PET-MAD-S 1.6 (machine-learned potential) run on CGa2Mo2 (P6_3/mmc), Al-for-Mo substitution, sublattice concentration 1/16 finished: substitution energy = 0.5 eV
DFT (r2SCAN) run on N2O11Sr2Ti6 (Cm) finished: static dielectric constant = 34